At the LDA+SOC level, CsCl-type LuMg shows a DOS within ~0.2 eV of EF of 1.157 states/eV per atom and an avg. Fermi velocity vF of 3.451 10⁵ m/s.